Calculated properties

- orthorhombic MgHf5Ir6(001) slab [Immm], 19.6 Å film: HSEsol (remark: doubtful: it includes the strain energy of another functional's geometry) surface energy 2.42 J/m2
- Sr2MgS3 [P-3m1], (10-10) surface, 10.5 Å film: r2SCAN+D3(BJ) surface energy 1.12 J/m2
- hexagonal UTaC2(10-10) slab [P6_3/mmc]: DFT-r2SCAN surface energy 2.11 J/m2
- hexagonal Ba3SrNb2O9(0001) slab [P6_3/m]: DFT-r2SCAN surface energy 0.85 J/m2
- NiNb2O6 [P42/mnm], (110) surface, ending in 2 O over O: r2SCAN+U surface energy 0.93 J/m2
- trigonal Fe7Ni2(0001) slab [P-3m1]: DFT-r2SCAN surface energy 2.54 J/m2
- orthorhombic Cu2SiS3(110) slab [Cmc2_1], 10.9 Å film: PET-OMAD-S (machine-learned potential) surface energy 0.39 J/m2
- monoclinic LaCoAl(001) slab [C2/m], no spin: DFT-PBEsol surface energy 0.91 J/m2